DFT results

[DFT-r2SCAN] Ba1 C2 (No. 64): total spin moment per formula unit = 0.00 μB
[DFT-r2SCAN] Cd1 Ga2 Li4 (No. 166): magnetic moment = 0.00 μB/formula unit
[v2-sregTM] Hf2 N4 V1 Zr1 (No. 99) (remark: not the ground state): net magnetic moment = 1.93 μB per formula unit
[DFT-PBE] rocksalt BP: net magnetic moment = 0.00 μB/formula unit
[DFT-r2SCAN] Au1 Ge4 Na3 (No. 59): net moment = 0.00 μB/formula unit
[DFT-PBE] Sb3 Ti3 Zn1 Zr2 (No. 193): net moment = 0.00 μB/formula unit
[DFT-r2SCAN] Ba1 F4 La2 O2 (No. 139): magnetic moment per formula unit = 0.00 μB
[r2SCAN+rVV10] Al4As2Se3 (Cm): total magnetic moment per formula unit = 0.00 μB
[DFT-r2SCAN] Ta4WFe (P-3m1): total magnetic moment = 0.00 μB per formula unit
[DFT-PBE] SbBO3 (I41): total spin moment per formula unit = 0.00 μB
[DFT-HSE06] Cs2VPbCl6 (Fm-3m) (remark: other calculations of this phase find no net moment): magnetic moment = 3.0 μB per formula unit
[DFT-r2SCAN] Ca2 S1 Si3 (No. 164): magnetic moment = 0.00 μB/formula unit
[PBEsol+D3(BJ)] Cl2 Cu1 H4 O2 (No. 53) (remark: other calculations of this phase find no net moment): net moment = 1.00 μB/formula unit
[r2SCAN+rVV10] KNaPdTe2 (Cmc21): total spin moment per formula unit = 0.00 μB
[DFT-PBE] Mn5Fe5Si6 (Amm2): magnetic moment per formula unit = 20.46 μB
[DFT-HSE06] Fe1 Ni1 Pd2 (No. 10) (remark: another spin order may be lower): magnetic moment = 4.82 μB per formula unit